Calculated properties

ordered Ge₀.₂₅Si₀.₇₅ (P4̄m2, tetragonal), sodium at an interstitial site (Naᵢ)
functional: a hydrogen-like model (on r²SCAN's band mass)
remark: a hydrogen-like estimate
defect's donor level, below the conduction-band bottom: 0.03 eV
defect's deepest level, from the nearer band edge: 0.03 eV

Rb₅PdAuO₂ (P4/mmm, tetragonal)
functional: r²SCAN+rVV10
formation energy: -0.75 eV per atom

palladium iodate (Pbca, orthorhombic)
functional: GGA-PBE
formation energy: -0.25 eV per atom

Hf5Bi (Cmmm)
functional: r2SCAN meta-GGA
colour CIELAB (L*): 76
colour CIELAB (a*): 3
colour CIELAB (b*): 1
colour CIELAB (C*): 3